At the DFT (r2SCAN) level, trigonal Co2Cs2O5 in P-3c1 shows an energy gain of the FM state over the most stable alternative spin configuration of -527 meV per magnetic atom. According to DFT (r2SCAN), cubic dimanganese trioxide in Im-3 has an energy gain of the FM state over the most stable alternative spin configuration of -9 meV per magnetic atom. At the DFT (r2SCAN) level, monoclinic Mn2Cu2O5 in C2/m shows an energy gain of the FM state over the most stable alternative spin configuration of 7.7 meV per magnetic atom. At the DFT (r2SCAN) level, tetragonal TaFeMnO6 in P-421m shows an energy gain of the FM state over the most stable alternative spin configuration of -97 meV per magnetic atom. At the r2SCAN+U level, orthorhombic FeMnF8 in Imm2 shows an energy gain of the FM state over the most stable alternative spin configuration of -12 meV per magnetic atom. At the DFT (r2SCAN) level, orthorhombic Ir4U3Ge4 in Immm shows an energy gain of the FM state over the most stable alternative spin configuration of -31.2 meV per magnetic atom. At the DFT (r2SCAN) level, rhombohedral nickel(III) fluoride in R-3 shows an energy gain of the FM state over the most stable alternative spin configuration of 12 meV per magnetic atom. At the r2SCAN+rVV10 level, MnOCl2 in Immm shows an energy gain of the FM state over the most stable alternative spin configuration of -235 meV per magnetic atom. According to r2SCAN+rVV10, tetragonal Cu3K4Cl8 in I4/mmm has an energy gain of the FM state over the most stable alternative spin configuration of -6.4 meV per magnetic atom. According to DFT (r2SCAN), hexagonal Fe5Th in P6/mmm has an energy gain of the FM state over the most stable alternative spin configuration of 132 meV per magnetic atom.